First-principles data

According to r2SCAN, Mn5C2 [C2/c] has a unit cell volume of 289.5 Å³ and a number of formula units Z of 4. At the r2SCAN level, MgHgPt3Si [R3m] shows a unit cell volume (hexagonal axes) of 296.2 Å³ and a number of formula units Z of 3. According to rev-vdW-DF2, Sn2N2BrI [Pmm2] has a unit cell volume of 138.4 Å³, a number of formula units Z of 1 and a volume per atom of 23.06 Å³. According to r²SCAN+rVV10, Hf2AsS2 [R-3m] has a unit cell volume (hexagonal axes) of 318.9 Å³ and a number of formula units Z of 3. According to r2SCAN, ScZrTe4 [P2/m] has a unit cell volume (6 atoms) of 190.3 Å³. At the BEEF-vdW level, Zr3PtS4Se2Te2 [P1] shows a unit cell volume of 323.0 Å³, a number of formula units Z of 1 and a volume per atom of 26.91 Å³. At the r²SCAN+D3(BJ)-ATM level, VTa4TiC6 [P-3m1] shows a unit cell volume (12 atoms) of 126.6 Å³. According to PBE, Rb2Ge2H5Br [P4/mmm] has a unit cell volume (10 atoms) of 190.4 Å³ and a volume per atom of 19.04 Å³. According to vdW-DF3-opt2, TiCo2P2 [P-3m1] has a unit cell volume of 64.11 Å³, a number of formula units Z of 1 and a volume per atom of 12.82 Å³. At the MEAM (force field) level, SiC [Imm2] shows a unit cell volume of 124.3 Å³ and a number of formula units Z of 6. At the PBE+D3 level, MgZnO2 [R-3m] shows a unit cell volume (hexagonal axes) of 117.9 Å³ and a number of atoms in the cell of 12. At the r2SCAN level, SrInSn [P63/mmc] shows a unit cell volume (12 atoms) of 379.0 Å³.